formula; space group; functional; remark; result
RhAsTe; P213; r²SCAN + SOC; The undoped crystal's own electrons and holes change the coefficient by 10 μV/K or more up to 10¹⁸ per cm³ at 600 K and up to 10¹⁹ at 900 K, and the second set's often at heavier doping and lower temperature too. Those values hang on the gap, and on giving electrons and holes the same relaxation time. r2SCAN usually makes a gap too narrow. HSE06 gives these bands a gap of 0.96 eV; "σ/τ at zero doping and T = 600 K 0.037 ×10¹⁸ per Ω m s; σ/τ at zero doping and T = 900 K 0.55 ×10¹⁸ per Ω m s"
γ′-GaSe; R-3m; r²SCAN + SOC; -; σ/τ at zero doping and T = 900 K 0.0017 ×10¹⁸ per Ω m s
Ge7Si25; P1; r²SCAN + SOC; The undoped crystal's own electrons and holes change the coefficient by 10 μV/K or more up to 10¹⁹ per cm³ at 900 K, and the second set's often at heavier doping and lower temperature too. Those values hang on the gap, and on giving electrons and holes the same relaxation time. r2SCAN usually makes a gap too narrow. HSE06 gives these bands a gap of 1.04 eV; "σ/τ at zero doping and T = 600 K 0.011 ×10¹⁸ per Ω m s; σ/τ at zero doping and T = 900 K 0.21 ×10¹⁸ per Ω m s"
orthorhombic CuScSb2S5; Cmc2_1; r²SCAN + SOC; The undoped crystal's own electrons and holes change the coefficient by 10 μV/K or more up to 10¹⁸ per cm³ at 900 K, and the second set's often at heavier doping and lower temperature too. Those values hang on the gap, and on giving electrons and holes the same relaxation time. r2SCAN usually makes a gap too narrow. HSE06 gives these bands a gap of 1.53 eV; "σ/τ at zero doping and T = 600 K 0.00049 ×10¹⁸ per Ω m s; σ/τ at zero doping and T = 900 K 0.020 ×10¹⁸ per Ω m s"
Sr3Al2Sn2; Immm; r²SCAN + SOC; The undoped crystal's own electrons and holes change the coefficient by 10 μV/K or more up to 10²¹ per cm³ at 300 K, up to 10²¹ at 600 K and up to 10²¹ at 900 K, and the second set's often at heavier doping and lower temperature too. Those values, of which some even have their sign reversed, hang on the overlap, and on giving electrons and holes the same relaxation time. r2SCAN can close a real gap. HSE06 gives these bands no gap; "intrinsic σ/τ along c at 300 K 17 ×10¹⁸ per Ω m s; intrinsic σ/τ along c at 600 K 16 ×10¹⁸ per Ω m s; intrinsic σ/τ along c at 900 K 16 ×10¹⁸ per Ω m s"
BaCaMgSb2; Cmc21; r²SCAN + SOC; The undoped crystal's own electrons and holes change the coefficient by 10 μV/K or more up to 10¹⁸ per cm³ at 600 K and up to 10¹⁹ at 900 K, and the second set's often at heavier doping and lower temperature too. Those values hang on the gap, and on giving electrons and holes the same relaxation time. r2SCAN usually makes a gap too narrow. HSE06 gives these bands a gap of 0.63 eV; "intrinsic σ/τ along c at 300 K 8.4e-05 ×10¹⁸ per Ω m s; intrinsic σ/τ along c at 600 K 0.027 ×10¹⁸ per Ω m s; intrinsic σ/τ along c at 900 K 0.23 ×10¹⁸ per Ω m s"
Cu2MgGeSe4; I-42m; r²SCAN + SOC; The undoped crystal's own electrons and holes change the coefficient by 10 μV/K or more up to 10¹⁸ per cm³ at 600 K and up to 10¹⁹ at 900 K, and the second set's often at heavier doping and lower temperature too. Those values, of which some even have their sign reversed, hang on the gap, and on giving electrons and holes the same relaxation time. r2SCAN usually makes a gap too narrow. HSE06 gives these bands a gap of 1.15 eV; "intrinsic a-axis conductivity normalised by the relaxation time τ at 300 K 0.00032 ×10¹⁸ per Ω m s; intrinsic a-axis conductivity normalised by the relaxation time τ at 600 K 0.061 ×10¹⁸ per Ω m s; intrinsic a-axis conductivity normalised by the relaxation time τ at 900 K 0.44 ×10¹⁸ per Ω m s; intrinsic σ/τ along c at 300 K 0.00035 ×10¹⁸ per Ω m s; intrinsic σ/τ along c at 600 K 0.066 ×10¹⁸ per Ω m s; intrinsic σ/τ along c at 900 K 0.44 ×10¹⁸ per Ω m s"
Y3CuO6; P-1; r²SCAN + SOC; The undoped crystal's own electrons and holes change the coefficient by 10 μV/K or more up to 10¹⁸ per cm³ at 900 K, and the second set's often at heavier doping and lower temperature too. Those values hang on the gap, and on giving electrons and holes the same relaxation time. r2SCAN usually makes a gap too narrow. HSE06 gives these bands a gap of 2.26 eV; "σ/τ at zero doping and T = 600 K 0.00028 ×10¹⁸ per Ω m s; σ/τ at zero doping and T = 900 K 0.016 ×10¹⁸ per Ω m s"